Simulation summary

DFT-r2SCAN predicts that the (0001) surface of Tb2Ag2Zn15 (R-3m) has a r2SCAN E$_{ads}$(CH$_4$, molecular) of -0.24 eV.